DFT results

| crystal | space group | case | method | remark | electron effective mass [m0] |
|---|---|---|---|---|---|
| CaS2C2O6Cl6 | R-3, No. 148 | - | PBEsol+D3(BJ) | - | 1.62 |
| V2(SO4)3 | C2/c | - | r2SCAN+U | - | 5.20 |
| Al6GaAs5P2 | R3m, No. 160 | - | DFT (r2SCAN) | - | 0.33 |
| Mg5Cd2O7 | R3m, No. 160 | - | DFT (r2SCAN) | - | 0.44 |
| Na2HF4 | P2/m, No. 10 | - | DFT (r2SCAN) | - | 5.80 |
| Zn2Mg2OTe3 | Cm, No. 8 | - | DFT (r2SCAN) | - | 0.14 |
| ordered Sr2Se0.5S2.5 | Cm, No. 8 | - | OFR2 | doubtful | 0.43 |
| Cd4BeMgSe2Te4 | C2, No. 5 | - | OFR2 | - | 0.12 |
| AuPbSnBr7 | P1, No. 1 | - | DFT (PBEsol) | doubtful | 0.93 |
| SnBa4Br10 | I4/m, No. 87 | - | AM05 | - | 1.42 |
| brownmillerite In2Sr2O5 | - | -1.5% uniaxial deformation along [010], cell otherwise fixed | DFT (r2SCAN) | - | 0.33 |
| LuGaO3 | C2/m | - | mBJ | - | 0.46 |